Simulation summary

r2SCAN+U predicts that Ca$_2$YFe$_3$O$_9$ (space group #14) has a calculated smallest direct band-gap energy E$_g$,dir of 0.45 eV and a calculated band gap including spin-orbit coupling of 0.45 eV.

optB86b-vdW gives BaIrPb (space group #129) (at 8 GPa) an electronic density of states near the Fermi level (within about 0.2 eV) of 0.711 states/eV per atom.

r2SCAN predicts that MgHf$_4$SnC$_2$ (space group #187) has a Re(ε) at 633 nm of -4.7 and an imaginary permittivity ε″ at 633 nm of 18.

MACE-MPA-0 (machine-learned potential) predicts that Ba$_2$Pd$_3$ (space group #166) has a lowest optical-branch frequency at the BZ center (negative for an imaginary mode) of 45.80 cm-1.

r2SCAN+rVV10 predicts that Cs2Ag2UTe4 (space group C2/m, No. 12) has an enthalpy of formation of -0.94 eV per atom.

r2SCAN+rVV10 predicts that CuIn$_2$Se$_2$S$_2$ (space group #5) has a shortest Cu–S distance of 2.27 Å, a shortest Cu–Se distance of 2.40 Å and a shortest In–S distance of 2.48 Å.

HSE06 predicts that Sr$_2$HfS$_4$ (space group #139) (on the lattice of Ba2HfS4) has a mean NN distance of 2.660 Å and a mean bond length between the Sr site and its 9 nearest neighbours of 3.377 Å.

r2SCAN predicts that CsNa$_2$Cd$_2$F$_7$ (space group #139) has an average partial charge on cesium by Bader partitioning of 0.92 e, an average partial charge on sodium by Bader partitioning of 0.90 e, an average partial charge on cadmium by Bader partitioning of 1.49 e and an average partial charge on fluorine by Bader partitioning of -0.81 e.

HSE06 predicts that ordered Cd$_{0.2}$Zn$_{0.8}$S(11$\bar{2}$0) surface (space group #156) (CdZn$_4$S$_5$ termination above CdZn$_4$S$_5$, from the bulk band edges) has a valence band maximum below the vacuum level of 6.34 eV.

MACE-MPA-0 (machine-learned potential) predicts that Li$_2$CdSnBr$_6$ (space group #146) (-0.75% biaxial strain in the (10-10) plane) has a total energy per atom referenced to zero strain of 0.372 meV/atom and a mean in-plane normal stress in the tension-positive convention of -0.279 GPa.

r2SCAN gives CaCuScSeS$_2$ (space group #63) an absolute value of the nuclear quadrupole coupling constant of copper of 11.9 MHz, a highest nuclear quadrupole resonance frequency of copper of 6.11 MHz, an EFG tensor eigenvalue V$_{zz}$ for Sc of 1.56 ×10²¹ V/m², a η$_Q$(Sc) of 0.29, an absolute value of the nuclear quadrupole coupling constant of scandium of 8.30 MHz and a highest nuclear quadrupole resonance frequency of scandium of 1.76 MHz.

r2SCAN predicts that YRh$_2$GeSi(001) surface (space group #107) (Y termination above Si) has a work function Φ of 2.84 eV.

r2SCAN+U gives Li$_4$FeCr$_3$O$_8$ (space group #12) an effective mass of holes in a direction inclined at 16° to [10$\bar{1}$] of 6.5 m_0, an effective mass of holes in a direction inclined at 23° to [101] of 25 m_0 and a hole mass along the b-axis of 29 m_0.

r2SCAN gives HfCrFe (space group #74) a magnitude of the spin contribution to the hafnium magnetic moment in the presence of SOC of 0.26 μB, a magnitude of the spin contribution to the iron magnetic moment in the presence of SOC of 2.25 μB and a total spin magnetic moment with spin-orbit coupling of 1.78 μB per formula unit.

r2SCAN predicts that Sr$_2$Pd$_4$Ge$_3$As (space group #115) has a bulk elastic modulus of 93 GPa.

r2SCAN predicts that Ta$_3$CoAl$_2$N (space group #227) has a density of states at the Fermi energy including spin-orbit interaction of 0.48 per eV per atom and a SOC-corrected cohesive energy of 6.33 eV per atom.

r2SCAN gives PrH2 (space group Fm-3m) a per-atom electron population of the occupied Pr(5d) states of 2.1, an E$_F$-referenced center of mass of the occupied Pr 5d partial DOS of -2.79 eV, a per-atom electron population of the occupied H(1s) states of 1.2 and an E$_F$-referenced center of mass of the occupied H 1s partial DOS of -4.39 eV.

r2SCAN gives Ti$_2$VIn (space group #123) an antiferromagnetic-to-paramagnetic transition temperature of 219 K, a mean-field critical temperature of 284 K, a Weiss constant θ of 181 K and a magnon bandwidth W of 210 meV.

r2SCAN+rVV10 and r2SCAN gives CuAlP$_2$S$_6$ (space group #146) a frequency of the strongest IR mode of 311 cm-1, a highest infrared intensity among the vibrational modes of 896 km/mol, a ΣI_IR of 3238 km/mol and a highest polar LO phonon frequency of 591 cm-1.

r2SCAN predicts that LiScOS (space group #14) has an enthalpy of formation of -2.59 eV per atom.

r2SCAN predicts that Y$_3$Ge$_7$ (space group #65) has a net magnetization of 0.00 μB/atom.

r2SCAN+U predicts that Mn$_2$ZrSnO$_6$ (space group #146) has a magnitude of the spin contribution to the manganese magnetic moment in the presence of SOC of 4.17 μB.

HSE06 gives Nd4Zr3O12 (space group P-1) (remark: 4f levels left out) a calculated energy gap of 5.65 eV.

r2SCAN+rVV10 gives Ba$_2$MgHfS$_5$ (space group #36) a V/N of 25.1 Å³/atom.